[vdW-DF-cx] trigonal SrLaCu2Sb2 (P-3m1): volume of the conventional unit cell = 149.9 Å³, number of atoms in the cell = 6
[MACE-MPA-0 (machine-learned potential)] orthorhombic LaYAl2O6 (Imm2): conventional cell volume = 216.9 Å³, number of formula units Z = 2
[r²SCAN] orthorhombic Am(BH4)2 (Fdd2): unit cell volume = 895.8 Å³, number of formula units Z = 8
[GGA-PBEsol] trigonal Ba3FeRuZnO9 (P3m1) (remark: not the ground state): volume of the conventional unit cell = 189.3 Å³, number of atoms in the cell = 15
[GGA-PBE] cubic trisodium antimonide (Fm-3m): cell volume V (16 atoms) = 427.4 Å³, volume per atom = 26.71 Å³
[r²SCAN] Na3VS4 (I-43m): unit cell volume (Z = 2) = 347.2 Å³, volume per atom = 21.70 Å³
[r2SCAN+rVV10] monoclinic K3SiPo3 (C2/m): conventional cell volume (Z = 4) = 1087 Å³, volume per atom = 38.81 Å³
[MS2] Nb (Im-3m): cell volume V = 35.55 Å³, number of atoms in the cell = 2
[r²SCAN] Rb2TeBrCl5 (Cm): cell volume (18 atoms) = 567.7 Å³
[GGA-PBEsol] monoclinic Zn4CdHgS6 (Pm): unit cell volume = 252.7 Å³, number of atoms in the cell = 12
[MACE-MPA-0 (machine-learned potential)] hexagonal Zr5AsSb3 (P63/mcm): cell volume V (18 atoms) = 384.5 Å³, volume per atom = 21.36 Å³
[MACE-MPA-0 (machine-learned potential)] tetragonal CuAlSnTe4 (I-4): volume of the unit cell = 450.9 Å³, number of formula units Z = 2
[PET-OMat-S (machine-learned potential)] Ta6RhPt5 (Immm): unit cell volume (Z = 2) = 391.8 Å³, volume per atom = 16.33 Å³
[MACE-MPA-0+D3(BJ) (machine-learned potential)] rhombohedral Bi4Se3Te3 (R3m): cell volume V (hexagonal axes, 30 atoms) = 936.2 Å³, volume per atom = 31.21 Å³
[DFT-LDA] elemental silicon-I: cell volume V = 158.0 Å³, number of atoms in the cell = 8
[HSEsol] tetragonal In2GeTe4 (I-4): conventional cell volume (Z = 2) = 497.0 Å³
[r²SCAN] orthorhombic ZnSbTe (Pnma): volume of the conventional unit cell = 364.6 Å³, number of formula units Z = 4
[rev-vdW-DF2] monoclinic BiTe2 (C2/m): unit cell volume (Z = 8) = 832.6 Å³, volume per atom = 34.69 Å³
[SevenNet-0 (machine-learned potential)] trigonal CdBe7S5Se3 (P3m1): unit-cell volume = 268.0 Å³, number of formula units Z = 1
[GGA-PBEsol] tetragonal VAu5 (P4/mmm) (remark: not the ground state; doubtful): volume of the unit cell (6 atoms) = 97.94 Å³
[PET-OMat-S (machine-learned potential)] tetragonal La2Cr2O3S2 (I4/mmm) (remark: not the ground state): unit cell volume = 307.6 Å³, number of atoms in the cell = 18
[r²SCAN] trigonal Ti3TaGa2C2 (P3m1): volume of the conventional unit cell = 109.7 Å³, number of atoms in the cell = 8
[DFT-LDA] monoclinic Sn2S3Se (Cm): unit cell volume = 536.7 Å³, number of atoms in the cell = 24, volume per atom = 22.36 Å³
[revTPSS] RbAgS (P4/nmm): cell volume V (Z = 2) = 152.5 Å³
[PET-MAD-S 1.6 (machine-learned potential)] orthorhombic TaC (tantalum(IV) carbide) (Immm): unit cell volume = 44.40 Å³, number of atoms in the cell = 4
[PET-OMat-S (machine-learned potential)] orthorhombic WMoIr2Ni4 (Amm2): volume of the conventional unit cell = 207.8 Å³, number of formula units Z = 2
[r²SCAN] hexagonal Hf3Cr3As2P (P-6): cell volume V (9 atoms) = 134.6 Å³
[rev-vdW-DF2] MgLu (Pm-3m): unit cell volume = 50.26 Å³, number of atoms in the cell = 2, volume per atom = 25.13 Å³
[r²SCAN] hexagonal FeTa3S6 (P6322): volume of the unit cell = 355.6 Å³, number of formula units Z = 2
[r²SCAN] tetragonal Ba2CuAu4Ga3 (P-4m2): conventional cell volume (10 atoms) = 224.8 Å³, volume per atom = 22.48 Å³
[rVV10] Sn2SiSe6 (R-3): unit cell volume (hexagonal axes, Z = 3) = 686.7 Å³
[PET-OMAD-S (machine-learned potential)] tetragonal Al2GaN3 (I4/mmm): volume of the unit cell = 104.1 Å³, number of formula units Z = 2, volume per atom = 8.678 Å³